Simulation summary

SrCaS4 (P4/nbm); hybrid DFT (HSE06); unit-cell volume (12 atoms): 269.1 Å³
Y2CoSn3 (Cm); N12; cell volume: 266.9 Å³; number of atoms in the cell: 12; volume per atom: 22.24 Å³
IrNiAg5 (Cm); HISS; unit cell volume: 222.7 Å³; number of atoms in the cell: 14; volume per atom: 15.91 Å³
TiW₄ (I4/m, #87); DFT-PBEsol; volume of the unit cell (Z = 2): 155.7 Å³
molybdenum(IV) oxide (Fd3̄m, #227); DFT-PBEsol; unit cell volume: 537.2 Å³; number of formula units Z: 16
SnGeCSi2 (Cm); MACE-MPA-0 (machine-learned potential); unit cell volume: 368.7 Å³; number of atoms in the cell: 20; volume per atom: 18.43 Å³
Pb3Ni3O11 (Pn-3); DFT (r2SCAN); unit cell volume (Z = 4): 711.3 Å³
Fr₄ZnP₂ (R3̄m, #166); r2SCAN+SOC; unit-cell volume (hexagonal axes, Z = 3): 947.9 Å³